Q: What does r2SCAN meta-GGA give for Bi4PdO5(SO4)2 [No. 81]?
A: The cell volume (40 atoms) is 652.8 Å³.

Q: What does r2SCAN+U give for CuRu3O12 [R3c]?
A: The conventional cell volume (hexagonal axes, Z = 6) is 1787 Å³.

Q: What does r2SCAN meta-GGA give for ZnInGa [No. 129]?
A: The cell volume (6 atoms) is 117.9 Å³ and the volume per atom is 19.65 Å³.

Task: estimate the r2SCAN meta-GGA result for MnPt2Se6 [No. 12].
Answer: unit cell volume 425.2 Å³ and number of formula units Z 2